Calculated properties

WPtRu (space group P4/nmm) | r²SCAN | volume 15 Å³ per atom
Ba2RuPtP (space group P4/nmm) | r2SCAN+rVV10 | permittivity at 633 nm (ε1) 6.7 | permittivity at 633 nm (ε2) 7.7
Ti₂VMo₂ (space group #166) | r²SCAN | elastic constant (C11) 225 GPa | elastic constant (C12) 142 GPa | elastic constant (C13) 136 GPa | elastic constant (C33) 255 GPa | elastic constant (C44) 65.2 GPa | elastic constant (C14) 21.7 GPa
VCrMnGa (space group #216) | r²SCAN | site moments (V) -1.58 μB | site moments (Cr) 2.21 μB | site moments (Mn) 2.56 μB | site moments (Ga) -0.05 μB
HfTa₃Nb₄ (space group #65) | r²SCAN | formation energy 0.0 eV per atom
CuTaS₃ (space group #62), at T = 300 K | r²SCAN | cubic forces at classical thermal displacements percent of harmonic 18 | four phonon percent of heat carrying phonons scattering 6 | tunnelling percent of conductivity 1
potassium magnesium carbonate (space group #166) | optB86b-vdW | isotropic shear modulus 26.1 GPa | isotropic Young's modulus 68.8 GPa | isotropic Poisson's ratio 0.318 | elastic constant C11 175 GPa | elastic constant C12 54.4 GPa | elastic constant C13 30.6 GPa
AgH4WNS4 (space group I-4) | LDA | volume 15 Å³ per atom
lithium metagermanate (space group #36), Cl-for-O substitution (ClO), 8b (0.15 0.18 0.4), allowed μ_i giving the lowest defect E_form | r2SCAN with HSE06 band edges | formation energy with Fermi level in mid gap 1.15 eV
CsSbH (space group #12) | r²SCAN | formation energy -0.3 eV per atom
ZnPdV2O6 (space group C2/m) | r2SCAN+U (remark: the magnetic order is undecided) | net magnetic moment 0.2 μB per atom
CsCu₃S₂ (space group #164) | a fit to the RPA's screening (on r2SCAN's bands) | inverse range of the screening 1.16 Å⁻¹